## CsBiN (space group C2/m)
r2SCAN+rVV10 results
colour CIELAB (L*): 59
colour CIELAB (a*): 2
colour CIELAB (b*): 3
colour CIELAB (C*): 3

## tetragonal Dy₂Ni₂Sn (space group P4/mbm)
r2SCAN results
colour CIELAB (L*): 78
colour CIELAB (a*): 3
colour CIELAB (b*): 1
colour CIELAB (C*): 3

## CaYPdGa (space group F-43m)
r2SCAN results
colour CIELAB (L*): 63
colour CIELAB (a*): -2
colour CIELAB (b*): -8
colour CIELAB (C*): 8

## rhombohedral KSe₂Yb (space group R3̄m)
r2SCAN+rVV10 results
colour CIELAB (L*): 42
colour CIELAB (a*): -1
colour CIELAB (b*): -13
colour CIELAB (C*): 13

## MgZnGa6 (space group P4/mmm)
r2SCAN results
colour CIELAB (L*): 90
colour CIELAB (a*): -1
colour CIELAB (b*): -1
colour CIELAB (C*): 2

## YMg6Hf (space group Cmmm)
r2SCAN results
colour CIELAB (L*): 80
colour CIELAB (a*): 2
colour CIELAB (b*): 1
colour CIELAB (C*): 2

## tetragonal AlCo₂Ta (space group P4/mmm)
r2SCAN results
colour CIELAB (L*): 75
colour CIELAB (a*): -2
colour CIELAB (b*): 0.00
colour CIELAB (C*): 2

## hexagonal C₂InNb₄O (space group P6̄m2)
r2SCAN results
colour CIELAB (L*): 75
colour CIELAB (a*): 2
colour CIELAB (b*): 2
colour CIELAB (C*): 3